First-principles data

According to DFT (r2SCAN), TiMn2Ni3Sb3 [Imm2] has a density of 7.48 g/cm³, an energy above competing phases of -12 meV/atom, a cohesive energy of 4.12 eV/atom and a states at Fermi level of 0.22 per eV per atom.